Calculated properties

Nb3VB4O16 (P-4m2)
functional: r2SCAN
energy of formation: -2.67 eV per atom

trigonal Hg3O(BF4)F3 (P3)
functional: r²SCAN+rVV10
energy of formation: -1.90 eV per atom

orthorhombic TcAs (Pnma)
functional: r2SCAN
energy of formation: -0.24 eV per atom

orthorhombic Ti2NbTaN4 (Cmmm)
functional: PBEsol
energy of formation: -1.54 eV per atom

2H-WS2 (P63/mmc)
functional: r²SCAN+rVV10
energy of formation: -0.92 eV per atom
experiment: formation enthalpy = -259.4 kJ/mol (hexagonal, 298 K)

Sn2SeTe3 (Pm)
functional: r2SCAN
energy of formation: -0.19 eV per atom

trigonal NaCrVF6 (P312)
functional: r²SCAN+U
energy of formation: -3.02 eV per atom

orthorhombic Mn4CoNiGe4 (Pmn21)
functional: r2SCAN
energy of formation: -0.20 eV per atom